DFT results

- Ca2Cu3O5 [Immm]: r²SCAN unit cell volume (Z = 2) 224.2 Å³
- Se₄SnTi [#65]: GGA-PBEsol volume of the unit cell (Z = 2) 295.5 Å³
- HfO₈Si₂Sn [#65]: r²SCAN conventional cell volume 239.6 Å³, number of formula units Z 2
- AlGeLaO₆Sr [#216]: HSE unit-cell volume (Z = 4) 435.2 Å³
- GeO₄Ti [#14]: r²SCAN unit cell volume 118.3 Å³, number of atoms in the cell 12
- OSn [#216]: LDA unit cell volume (8 atoms) 152.4 Å³
- MgTe₄Zn₃ [#38]: PBE+D3(BJ) conventional cell volume 472.6 Å³, number of formula units Z 2, volume per atom 29.54 Å³
- SrCaU2O8 [P2/m]: r²SCAN unit cell volume 158.9 Å³, number of formula units Z 1
- HfO₃Sn [#160]: r²SCAN volume of the conventional unit cell (hexagonal axes) 215.7 Å³, number of atoms in the cell 15
- AuV₆Zn [#200]: MACE-MPA-0 (machine-learned potential) conventional cell volume 112.3 Å³, number of atoms in the cell 8, volume per atom 14.03 Å³
- Mg₂Pd₂Y [#139]: r²SCAN unit cell volume 201.0 Å³, number of atoms in the cell 10, volume per atom 20.10 Å³
- GeN₂Zn [#156]: PW91 unit cell volume 47.91 Å³, number of atoms in the cell 4